DFT results

Formula  Space group  Functional  Result
NiZrTe (nickel zirconium telluride)  No. 139  r2SCAN+rVV10  crystal density 7.11 g/cm3; E_compound − E_competing phases 351 meV/atom; atomisation energy per atom 4.91 eV atom⁻¹; N(EF) 0.65 per eV per atom
Ta4AlGe  F222  PBE  cell volume per atom 17.1 Å³ per atom